Simulation summary

With DFT-r2SCAN, we obtain for W56N39Zr5 glass (remark: a learned potential made the glass) a density of 14.2 g/cm³.
Calculations on Li(i) in monoclinic iodyl disulfate (S2I2O11) (P21/c, no. 14) (host decomposition products as atomic reservoirs) with r2SCAN+rVV10 with HSE06 band edges (remark: further charges may be stable) yield a formation energy with Fermi level at valence band top (charge +1) of -1.19 eV and a formation energy with Fermi level at valence band top (charge 0) of 2.23 eV.
Calculations on a (0 0 1)-oriented surface of tetragonal tricopper silicide (Cu3Si) (I4/mmm, no. 139) (2 Cu termination above CuSi) with DFT-r2SCAN yield a work function of 4.6 eV.
With vdW-DF-cx, we obtain for B19 TiPd (Pmma) (-3.6% uniaxial strain along [100], other dimensions held) a calculated band gap of 0.0 eV.
With DFT-r2SCAN, we obtain for monoclinic Y6C2PS3 (C2/m, no. 12) a shear modulus of 73.9 GPa, a Young's modulus of 179 GPa, a Poisson ratio of 0.21, a density of 4.72 g/cm³, a hydrostatic bulk modulus of 103 GPa and a universal anisotropy index of 0.20.
With DFT-r2SCAN, we obtain for TlMgZnBO3Br2 (R3) a lowest optical phonon at the zone centre (negative if imaginary) of 26.41 cm⁻¹, a mean electronic relative permittivity of 2.954, a long-wavelength refractive index (mean over directions) of 1.719 and a birefringence (extraordinary less ordinary index) of -0.039.
With r2SCAN+U, we obtain for rhombohedral Ba7Ca2Mn5O20 (R-3m, no. 166) an elastic constant (C11) of 161 GPa, an elastic constant (C12) of 62.2 GPa, an elastic constant (C13) of 53.2 GPa, an elastic constant (C33) of 201 GPa, an elastic constant (C44) of 38.7 GPa and an elastic constant (C14) of -2.5 GPa.
Calculations on RbScS2 (R-3m) with DFT-r2SCAN yield a bulk modulus of 52 GPa.